DFT results

Bi₂FeF₈ (#12) | r²SCAN+U+rVV10 | mean Bader basin volume (Bi) 15.2 Å³ | mean Bader basin volume (Fe) 9.7 Å³ | mean Bader basin volume (F) 11.3 Å³
V2S3 (P-1), (301) surface, ending in V2S3 over V2S3 | DFT-r2SCAN | work function 5.46 eV
V₄SiSe₈ (#216) | DFT-r2SCAN | log moment slope with log volume 0.88 | hydrostatic bulk modulus 56.3 GPa
CdGa₄As₄Se (#160), silicon on the gallium site, 3a (0, 0, 0.4), allowed μ_i giving the lowest defect ΔH_f | r²SCAN with HSE06 band edges | formation energy with Fermi level in mid gap 0.01 eV
CaIn2 (P63/mmc) | DFT-r2SCAN | mean interband ε2 from 800 to 2500 nm 13
Mg₂IrZn₂ (#15), (0 0 1) surface plane, 13.2 Å thick film | DFT-PBEsol | surface energy 1.28 J/m2
Ca₄MgAg (#123) | r²SCAN-L (remark: doubtful: it includes the strain energy of another functional's geometry) | formation energy -0.11 eV/atom
Mg2ScSn (P4/mmm), +2.4% biaxial strain in the (001) plane | DFT-r2SCAN | lattice constant a 4.461 Å | lattice constant c 4.512 Å | density 3.926 g/cm³ | mean distance to the nearest neighbour 3.154 Å | shortest distance from Sc to its first shell of neighbours 3.154 Å | longest distance from Sc to its first shell of neighbours 3.172 Å
NiCoPdS₄ (#74) | DFT-r2SCAN | mean Bader charge (Ni) 0.71 e | mean Bader charge (Co) 0.77 e | mean Bader charge (Pd) 0.32 e | mean Bader charge (S) -0.45 e
Al6TeO12 (R-3) | HSEsol (remark: without LO-TO splitting) | highest zone-center phonon 843 cm-1
Sc₈FeCo₂ (#12) | DFT-r2SCAN | mean Bader basin volume (Sc) 13.8 Å³ | mean Bader basin volume (Fe) 36.5 Å³ | mean Bader basin volume (Co) 32.2 Å³
amorphous (Al₀.₇₉B₀.₂₁)₂O₃ | r²SCAN+rVV10 (remark: a learned potential made the glass) | harmonic heat capacity (500 K) 1.05 J/(g K) | harmonic heat capacity (600 K) 1.12 J/(g K)
CaPt3O4 (Pm-3n) | DFT-r2SCAN | states at the Fermi level 0.13 per eV per atom
Y₂InS (#160) | r²SCAN+rVV10 | field gradient Vzz (In) -27.8 ×10²¹ V/m² | field gradient's asymmetry (In) 0.00 | quadrupole coupling size (In) 519 MHz | highest NQR line (In) 86.5 MHz | field gradient Vzz (S) 0.02 ×10²¹ V/m²
Ba3U2NpO9 (C2/m) | r²SCAN+U | energy above hull 33 meV/atom | density 8.06 g/cm³
Zn3PAt3 (Pm) | r²SCAN+rVV10 | nearest neighbours (Zn–P) 2.29 Å | nearest neighbours (Zn–At) 2.69 Å
Pb5(PO4)3Br (P63/m) | DFT-r2SCAN | hole mass (in the ab plane) 2.4 m_e | hole mass (along c) 1.2 m_e
Zr₂Pd₃Zn (#99) | DFT-r2SCAN | absorption of a small sphere in water (400 to 700 nm) 12 μm²/μm³ | absorption of a small sphere in water (700 to 1350 nm) 5.6 μm²/μm³
TaRuNiAl (F-43m) | DFT (LDA) | lowest optical phonon at the zone centre (negative if imaginary) 149.4 cm⁻¹
Ca₃Hg₂ (#127) | DFT-r2SCAN | formation energy -0.51 eV/atom [lab value: formation enthalpy -239 kJ/mol (298 K, Knudsen effusion mass spectrometry)]
MoNi₃ (#194) | DFT (LDA) | calculated band gap 0.00 eV
Ca₄YSe₅ (#139) | r²SCAN+rVV10 | interband ε2 (3 eV) 0.14 | interband ε2 (5 eV) 6.7
Na₃TiCl₆ (#14) | r²SCAN+U and HSE06 | electronic permittivity 2.82 | ionic permittivity 6.36 | refractive index 1.68 | birefringence 0.017 | reflectance below the gap 0.064 | electronic polarisability 20.7 Å³ per formula unit
Hg3AsS4Br (P63mc), on the r2SCAN structure | CAM-B3LYP | calculated least direct gap 5.27 eV
CoAl₅(BO₃)₆ (#14) | DFT-r2SCAN | formation energy -2.78 eV/atom
TiWC₂ (#123) | DFT-r2SCAN | formation energy -0.48 eV/atom
C₁₇H₁₁NdO₁₁ (#2) | DFT-HSE06 (remark: 4f levels left out) | calculated least direct gap 4.07 eV
MgZnSeS (P3m1), holes | HSE06 with spin–orbit coupling | highest power factor over relaxation time (300 K) 5.1 ×10¹⁰ W/(m K² s) | highest power factor over relaxation time (600 K) 17 ×10¹⁰ W/(m K² s) | highest power factor over relaxation time (900 K) 32 ×10¹⁰ W/(m K² s)
rock-salt LiBr (Fm-3m) | DFT-r2SCAN | electron Frohlich coupling 2.63 | electron polaron binding 113 meV | electron polaron mass 0.62 m_e | mean longitudinal polar phonon 41 meV
half-Heusler YNiBi (F-43m) | DFT-r2SCAN | nearest neighbours (Ni–Bi) 2.79 Å | nearest neighbours (Y–Ni) 2.79 Å
SnSb₃ (#25) | r²SCAN+rVV10 | permittivity at 633 nm (ε1) -28 | permittivity at 633 nm (ε2) 32
TlMnCr₂O₈ (#12) | r²SCAN+U | mean Bader basin volume (Tl) 29.2 Å³ | mean Bader basin volume (Mn) 7.7 Å³ | mean Bader basin volume (Cr) 7.3 Å³ | mean Bader basin volume (O) 16.2 Å³